Computed values

Compound  Space group  Case  Theory  Remark  Result  expt.
Si2Sb2TeSe5  P1  pressurized to 3 GPa  r²SCAN+D3(BJ)  -  lowest zone-centre optic mode frequency (negative when imaginary) 43.53 1/cm  -
film of Pnma Sb2S3(100) on F-43m ZnSe(110)  -  -  r²SCAN+rVV10 with HSE06 band edges  -  valence band offset of Sb2S3 with respect to ZnSe -0.59 eV; conduction band offset of Sb2S3 with respect to ZnSe -1.15 eV  -
lanthanum oxyorthosilicate  C2/c  -  DFT (r2SCAN)  -  K0 62 GPa  -
GdV2Al20  Fd-3m  -  DFT (r2SCAN)  -  partial DOS of Gd 5d states at EF per eV and Gd atom 0.47; partial DOS of Gd 4f states at EF per eV and Gd atom 0.11; partial DOS of V 3d states at EF per eV and V atom 0.71; partial DOS of Al 3p states at EF per eV and Al atom 0.18  -
MoNi4  I4/m  (121) slab, non-spin-polarized  DFT (r2SCAN)  -  surface energy σ 2.50 J/m2  -
layered LiRhO2  -  for T = 300 K  DFT (r2SCAN)  -  size of cubic forces relative to harmonic forces in per cent for classical thermal motion 17; four-phonon scattering as a percentage of all scattering of heat-carrying phonons 33; percent of lattice heat conduction due to interband phonon tunneling 5  -
NiO2  P63mc  -  r²SCAN+U+rVV10  -  computed band gap energy Eg of the free-standing monolayer 2.19 eV; computed smallest direct gap of the isolated layer 2.30 eV  -
CdS(000-1) covered by Pt  -  -  r²SCAN with HSE06 band edges  this method failed a lab check: a barrier's change between two contacts on one III–V crystal; this method failed a lab check: a barrier's change between two nitrides or other such compounds on Si or Ge  electron barrier height 0.81 eV; hole barrier height 1.35 eV  Pt on CdS: Schottky barrier for electrons 1.1 eV (300 K)
Sc3RhPd2  P4/mmm  -  DFT (r2SCAN)  metallic, and in good metals electrons carry most of the heat  bulk/shear modulus ratio 3.29; P-wave velocity VP 5.06 km/s; transverse acoustic velocity 2.35 km/s; vm 2.65 km/s; T_Debye 304 K; κph,min 0.81 W/mK  -
LaRu2GeP  I4mm  biaxially strained by +2% in the (001) plane, cell otherwise fixed  hybrid DFT (HSE06)  -  lowest zone-centre optic mode frequency (negative when imaginary) 106.5 1/cm  -
LiSeAsS  Cm  (100)-plane biaxial strain: -0.5%  DFT (r2SCAN)  doubtful  electron band mass 0.11 mₑ  -
stannite-type CuZn2InSe4  -  temperature: 600, bands: hse06, carriers: holes, doping: 19  AMSET without the carriers' screening of phonons (r²SCAN's bands fitted to HSE06's, with spin-orbit coupling)  -  μh (AMSET, 600 K) 18 cm2/V·s; second-best-axis μp at 600 K computed with AMSET 18 cm2/V·s; POP share of the total hole scattering rate at 600 K (pure crystal) 97 %; Fröhlich scattering rate for holes in the pristine material at 600 K 111.6 per ps; AMSET carrier mobility at a p-type doping level of 10¹⁹ cm⁻³ and T = 600 K 15 cm2/V·s; AMSET electrical conductivity at 600 K for a hole concentration of 10¹⁹ cm⁻³ 24 S/cm  -
Cs2NaVF6  C2/m  -  r²SCAN+U  -  elastic constant C11 64.2 GPa; elastic constant C12 26.3 GPa; elastic constant C13 24.6 GPa; elastic constant C22 64.8 GPa; elastic constant C23 24.5 GPa; elastic constant C33 69.2 GPa  -
K3Pm3NpS8  R-3m  -  r²SCAN+rVV10  4f levels left out  computed electronic band gap 1.10 eV  -
CsPaTe2Cl  P21/m  -  r²SCAN+rVV10  -  electron effective mass for density of states calculations 12 mₑ; effective conduction band density of states (300 K) 1e+21 cm^-3; separation between the lowest conduction band and the next one of the same spin 0.07 eV; mdh* 20 mₑ; valence-band effective DOS at 300 K 2.3e+21 cm^-3; separation of the two highest valence bands in the VBM spin channel 0.05 eV  -
HoTl  Pm-3m  -  DFT (r2SCAN)  -  D(EF) 0.71 per eV per atom  -
Sc2Zr2N3  C2/m  neutral N vacancy, N-rich  DFT (r2SCAN)  -  defect formation energy 4.33 eV  -
Y3Ni3Al  Cmcm  -  DFT (r2SCAN)  -  D(EF) 0.76 per eV per atom  -
SrAu2InAl  I-4m2  -  DFT (r2SCAN)  -  density of states at the Fermi level with spin-orbit coupling 0.51 per eV per atom  -
Lu3Ru  Pnma  -  DFT (r2SCAN)  -  enthalpy of formation -0.36 eV/atom  -
zinc blende ZnS  -  diffusion of zinc-site sodium via zinc vacancies, triply negative  DFT (r2SCAN)  The guest and the vacancy have formal charges of one sign, so they may repel, and be kept together only by the definition; In r2SCAN a form with the empty site further from the guest, or the host further rearranged, lies up to 0.3 eV below the lowest compact form; The r2SCAN search in 216 sites also met a path whose top is at only about 0.9 eV  migration barrier in all three dimensions 1.32 eV; highest transition state energy for dopant hopping 0.20 eV  -
Cr3Te4  R-3  -  hybrid DFT (HSE06)  -  computed electronic band gap 0.00 eV  -
LiCaSb  Pnma  -  r²SCAN + SOC  The undoped crystal's own electrons and holes change the coefficient by 10 μV/K or more up to 10¹⁸ per cm³ at 900 K, and the second set's often at heavier doping and lower temperature too. Those values hang on the gap, and on giving electrons and holes the same relaxation time. r2SCAN usually makes a gap too narrow. HSE06 gives these bands a gap of 1.06 eV  Seebeck coefficient at zero doping and 600 K with 1/τ(E) ∝ DOS(E) 654 uV/K; Seebeck coefficient at zero doping and 900 K with 1/τ(E) ∝ DOS(E) 433 uV/K  -
C14 Laves phase TaFe2  -  -  BLYP  -  average volume per atom 13.5 A^3/atom  -
Ta3V2W3  Immm  -  DFT (r2SCAN)  -  density of states at the Fermi level with spin-orbit coupling 0.79 per eV per atom; cohesive energy including spin-orbit coupling 6.88 eV/atom  -
RbPbCo2Br8  R-3  -  r²SCAN+U+rVV10  -  D(EF) 0.61 per eV per atom  -
Al4PAs2Sb  I-4  -  DFT (LDA)  -  harmonic mean of the directional hole effective masses 0.250 mₑ  -
MnAu4Zn  C2/m  -  DFT (r2SCAN)  -  D(EF) 0.30 per eV per atom  -
ScGeNbO6  P-31m  -  DFT (r2SCAN)  -  computed electronic band gap 3.29 eV  -
SrNiPdAs2  I-4m2  -  hybrid DFT (HSE06)  -  computed electronic band gap 0.00 eV  -
Hf2MnIr  Fm-3m  -  DFT (r2SCAN)  -  mass density 15.22 g/cc; cohesive energy Ec 6.38 eV/atom; N(EF) 0.14 per eV per atom  -
Zn2GeSe4  I-42m  -  DFT (r2SCAN)  -  magnetic moment per atom 0.00 μ_B/atom  -